formula, space group, system, theory, remark, result, experiment
Ba2HfS4, I4/mmm, -, r²SCAN+rVV10 and r²SCAN, -, strongest infrared line 370 cm-1; strongest infrared line's intensity 1603 km/mol; total infrared intensity 5069 km/mol; highest polar longitudinal frequency 427 cm-1, -
RbLiPuCl₅, #15, -, r²SCAN+rVV10, -, electron effective mass 24.00 electron masses, -
(110)-oriented TiRuRhAl surface, #216, 6.4 Å thick film, WC, doubtful: it includes the strain energy of another functional's geometry, surface energy 2.57 J/m², -
Zr₃CoAl₃Ge₂, #189, -, DFT-r2SCAN, -, field gradient Vzz (Zr) -2.92 ×10²¹ V/m²; field gradient's asymmetry (Zr) 0.09; quadrupole coupling size (Zr) 12.4 MHz; highest NQR line (Zr) 3.72 MHz; field gradient Vzz (Co) 0.16 ×10²¹ V/m²; field gradient's asymmetry (Co) 0.00, -
Lu2WO6, P212121, interstitial H, DD-RSH-CAM, -, transition level above valence band (+1/0) 4.43 eV; transition level below conduction band (+1/0) 1.72 eV; transition level above valence band (0/-1) 5.92 eV; transition level below conduction band (0/-1) 0.23 eV, -
cubic ZnSe(110) grown on cubic AlP(110), -, -, r²SCAN+rVV10, -, work of separation 1.72 J/m²; shortest distance across 2.31 Å; interface dipole -0.0925 eV, -
Y₃MgAg, #63, -, DFT-r2SCAN, -, field gradient Vzz (Mg) -0.39 ×10²¹ V/m²; quadrupole coupling size (Mg) 1.89 MHz; highest NQR line (Mg) 0.566 MHz, -
ScAlWO₆, #163, -, DFT-r2SCAN, -, calculated least direct gap with spin-orbit coupling 3.25 eV, -
Au₄InGa₂, #166, -, DFT-r2SCAN, -, absorption of a small sphere in water (400 to 700 nm) 11 μm²/μm³; absorption of a small sphere in water (700 to 1350 nm) 1.9 μm²/μm³, -
Hf2Ge, I4/mcm, -1% biaxial strain in the (001) plane, DFT-HSE06, -, lowest optical phonon at the zone centre (negative if imaginary) 86.81 cm⁻¹, -
Cu₃Ni, #225, -, DFT (LDA), -, calculated band gap 0.00 eV, "Cu0.75Ni0.25 (alloy, Fm-3m): band gap 0 eV (metallic, no gap)"
PtIn₆Ge₂O₉, #225, -, DFT-r2SCAN, -, calculated band gap 2.02 eV, -
Pb₂MnPuO₆, #12, -, r²SCAN+U, -, "electrons per atom (filled shells, Pu 6d) 1.6; band centre from the valence band top (filled shells, Pu 6d) -4.51 eV; electrons per atom (filled shells, Pu 5f) 4.9; band centre from the valence band top (filled shells, Pu 5f) -1.65 eV; electrons per atom (filled shells, O 2p) 4.8; band centre from the valence band top (filled shells, O 2p) -2.87 eV", -
PdPt3, Pm-3m, -, DFT-r2SCAN, -, bulk modulus 240 GPa, -
Mg2Nb2VO8, C2/c, -, r²SCAN+U, -, bulk modulus 151 GPa, -
SnI₂O₆F₂, #4, -, r²SCAN+rVV10, -, electron mass within layers 0.81 m_e; electron density of states mass 1.7 m_e; effective density of conduction states at 300 K 5.5e+19 per cm³; distance to the next conduction band 0.00 eV; hole mass 6.7 m_e; hole mass within layers 5.5 m_e, -
Sc₈Co₂Ru, #12, -, DFT-r2SCAN, -, plasma frequency 2.28 eV; rms Fermi velocity 1.94 ×10⁵ m/s; resistivity times mean free path 19.9 ×10⁻¹⁶ Ω m²; lowest plasma frequency 1.48 eV; highest plasma frequency 2.83 eV; resistivity times mean free path along best axis 12.8 ×10⁻¹⁶ Ω m², -
ZrV₂WN₂, #11, -, DFT-HSE06, -, density of states within about 0.4 eV of the Fermi level 0.346 states/eV per atom, -
alpha-aluminum oxide, #167, -, Boltzmann equation in r²SCAN, -, "share of the lattice thermal conductivity that is tunnelling between modes at 300 K by the Boltzmann equation in r2SCAN 1.71 %; ratio of the lattice thermal conductivity in r2SCAN at 300 K in the best direction to that in the worst 1.1; lattice thermal conductivity in r2SCAN at 300 K in the worst direction 34.64 W/(m K); mean width of the phonons, as a share of their frequency, in r2SCAN at 300 K 0.7 %; mean lattice thermal conductivity at 300 K by the Boltzmann equation in r2SCAN 35.81 W/(m K)", thermal conductivity 35 W/(m K) (trigonal)
Ba₂RuRhSi₂, #115, -, r²SCAN+rVV10, -, mean Bader charge (Ba) 1.02 e; mean Bader charge (Ru) -0.99 e; mean Bader charge (Rh) -1.07 e; mean Bader charge (Si) 0.01 e, -
Cs₂ThAt₆, #225, -, DFT-HSE06, -, calculated least direct gap 3.32 eV; calculated band gap with spin-orbit coupling 2.68 eV; calculated least direct gap with spin-orbit coupling 2.68 eV, -
Co6Al5Ga3, Pm, Pm order with 42% unlike pairs, DFT-r2SCAN, -, volume 12.7 Å³ per atom, -
Ti₅Co₄Pd, #123, -, DFT-r2SCAN, -, elastic constant (C11) 224 GPa; elastic constant (C12) 102 GPa; elastic constant (C13) 137 GPa; elastic constant (C33) 217 GPa; elastic constant (C44) 79.3 GPa; elastic constant (C66) 80.5 GPa, -
CrNi2Ir, P4/mmm, -, DFT-r2SCAN, -, volume 12.0 Å³ per atom, -